First-principles data

| compound | space group | system | method | remark | result |
|---|---|---|---|---|---|
| ThCr2Si2-type BaPd$_{2}$As$_{2}$ | - | - | DFT-r2SCAN | - | volumetric mass density 7.80 g/cm^3; energy relative to the most stable decomposition products 25 meV per atom; cohesive energy (E$_{coh}$) 4.02 eV/atom; D(E$_{F}$) 0.43 per eV per atom |
| Hf3TiO8 | P-1 | Nb on Ti's site | r2SCAN with HSE06 band edges | further charges may be stable | (1+/0) defect level above the top of the valence band 3.66 eV |
| Zr$_{2}$V$_{3}$Co | Amm2 | - | DFT-r2SCAN | - | mean atomic volume 15.8 A^3/atom |
| Cd$_{5}$(BO$_{3}$)$_{3}$F | Cm | - | DFT-r2SCAN | - | peak center of the strongest Raman line 151 1/cm; percent area of the most intense Raman band 18; scattering efficiency of the most intense Raman band 36 ×10⁻⁹ per cm per sr; summed Raman efficiency ΣS_i (all peaks) 210 ×10⁻⁹ per cm per sr; mean ε$_{∞}$ 3.42 |
| In$_{2}$GaP$_{3}$ | I$\bar{4}$m2 | - | DFT-PBEsol | - | lowest Γ-point phonon frequency excluding acoustic modes (imaginary reported as negative) 61.95 1/cm; Tr(κ$_{L}$)/3 at room temperature 38.53 W m⁻¹ K⁻¹; phonon thermal conductivity perpendicular to the c-axis at room temperature 42.14 W m⁻¹ K⁻¹; isotopically pure lattice thermal conductivity κ$_{pure}$ at room temperature, averaged over x, y and z 39.44 W m⁻¹ K⁻¹ |
| Pu$_{3}$O$_{8}$ | Cmcm | - | DFT-r2SCAN | - | magnetization 0.55 T |
| TlCaO$_{2}$Cl | P2$_{1}$/m | - | r2SCAN shifted to the HSE06 gap | - | long-wavelength refractive index 1.86; clamped-ion dielectric permittivity ε(∞) 3.47; n(589 nm) 1.92; static electronic birefringence 0.199; birefringence at 589 nm 0.221; V-number 19 |
| Y$_{8}$NSe$_{3}$S$_{3}$ | R$\bar{3}$m | - | DFT-r2SCAN | - | shear modulus 53.6 GPa; E 133 GPa; Poisson's ratio 0.24; volumetric mass density 5.10 g/cm^3; bulk modulus under hydrostatic loading 83.9 GPa; A^U 0.70 |